{"compound": "Hf2VWMn4", "space_group": "R-3m", "method": "r²SCAN", "remark": "doubtful; another spin order may be lower", "magnetic moment [μB/formula unit]": 0.62}
{"compound": "Ba5Pa4O15", "space_group": "No. 165", "method": "r²SCAN", "magnetic moment [μB/formula unit]": 0.00}
{"compound": "K2MgNiF6", "space_group": "No. 123", "method": "r2SCAN+U", "magnetic moment [μB per formula unit]": 0.00}
{"compound": "Ca2Pb", "space_group": "No. 225", "method": "r²SCAN", "M_tot [μB per formula unit]": 0.00}
{"compound": "ThTi2O6", "space_group": "C2/c", "method": "r²SCAN", "total spin moment [μB/formula unit]": 0.00}
{"compound": "TlRuV2O8", "space_group": "No. 12", "method": "r²SCAN", "magnetic moment per formula unit [μB]": 0.00}
{"compound": "KYMnSe3", "space_group": "No. 63", "method": "r2SCAN+rVV10", "net moment [μB/formula unit]": 0.00}
{"compound": "BaRu3C", "space_group": "Pm-3m", "method": "r²SCAN", "magnetic moment per formula unit [μB]": 0.00}
{"compound": "Ni5Ge", "space_group": "No. 2", "method": "HSE", "remark": "another spin order may be lower", "total spin moment [μB per formula unit]": 3.36}
{"compound": "TaW2Os", "space_group": "No. 131", "method": "r²SCAN", "net moment per formula unit [μB]": 0.00}
{"compound": "Zn3Al2Se6", "space_group": "No. 146", "method": "r²SCAN", "magnetic moment [μB/formula unit]": 0.00}
{"compound": "IrRhCo2", "space_group": "No. 119", "method": "HSEsol", "total magnetic moment [μB/formula unit]": 4.81}
{"compound": "W3TcSi8", "space_group": "No. 123", "method": "r²SCAN", "magnetic moment [μB per formula unit]": 0.00}
{"compound": "Y8MgNi3F32", "space_group": "No. 12", "method": "r2SCAN+U", "remark": "the magnetic order is undecided", "net moment per formula unit [μB]": 2.00}
{"compound": "Hf2Mn2Al3", "space_group": "P6/mmm", "method": "r²SCAN", "remark": "not the ground state", "magnetic moment [μB per formula unit]": 6.28}
{"compound": "In14Ga13Sb2P27", "space_group": "No. 146", "method": "r2SCANh", "net magnetic moment [μB/formula unit]": 0.00}